{"formula": "TiCuF₆", "sg": "No. 14", "xc": "r2SCAN+U", "total magnetic moment [μB per formula unit]": 0.00}
{"formula": "Bi₂MnSe₂Te₂", "sg": "No. 166", "xc": "r2SCAN+rVV10", "remark": "another spin order may be lower", "total magnetic moment [μB per formula unit]": 5.00}
{"formula": "C₄H₁₂Br₄FeN", "sg": "No. 216", "xc": "DD-RSH-CAM", "remark": "another spin order may be lower", "total magnetic moment [μB per formula unit]": 5.00}
{"formula": "triclinic CuWO4", "sg": "P-1", "xc": "HSE06", "remark": "in its own antiferromagnetic order", "total magnetic moment [μB per formula unit]": 0.00}
{"formula": "La2FeAlC", "sg": "P4/mmm", "xc": "HSE06", "remark": "another spin order may be lower", "total magnetic moment [μB per formula unit]": 2.51}
{"formula": "CaGd2NiO5", "sg": "Immm", "xc": "PBEsol", "remark": "another spin order may be lower", "total magnetic moment [μB per formula unit]": 15.1}
{"formula": "Ni₂CuCo₃Mn₂", "sg": "No. 69", "xc": "BEEF-vdW", "remark": "another spin order may be lower", "total magnetic moment [μB per formula unit]": 12.41}
{"formula": "Sb₂Se₂S", "sg": "No. 166", "xc": "rVV10", "total magnetic moment [μB per formula unit]": 0.00}
{"formula": "CoC₄", "sg": "No. 47", "xc": "r2SCAN+rVV10", "total magnetic moment [μB per formula unit]": 0.00}
{"formula": "Cr₃Cs₂SbTe₂", "sg": "No. 38", "xc": "r2SCAN", "total magnetic moment [μB per formula unit]": 0.00}
{"formula": "FeMo₂CrTa₂", "sg": "No. 12", "xc": "PBEsol", "remark": "another spin order may be lower", "total magnetic moment [μB per formula unit]": 2.08}
{"formula": "Zn₄TeS₃", "sg": "No. 215", "xc": "HSE06+D3", "total magnetic moment [μB per formula unit]": 0.00}
{"formula": "Li3Mn2Sn2", "sg": "Cmmm", "xc": "r2SCAN", "total magnetic moment [μB per formula unit]": 0.00}
{"formula": "GaNiSb", "sg": "No. 166", "xc": "r2SCAN", "total magnetic moment [μB per formula unit]": 0.00}
{"formula": "L12 Pt₃Cr", "sg": "No. 221", "xc": "optB86b-vdW", "total magnetic moment [μB per formula unit]": 2.70}
{"formula": "ScAcO₃", "sg": "No. 167", "xc": "r2SCAN", "total magnetic moment [μB per formula unit]": 0.00}